Computed values

Formula	Space group	Functional	mh* (DOS) [m0]	Effective density of states in the valence band at 300 K [cm^-3]	Energy separation between the two highest valence bands [eV]
LuBr2Cl	C2/m	r2SCAN+rVV10	1.8	6.1e+19	0.21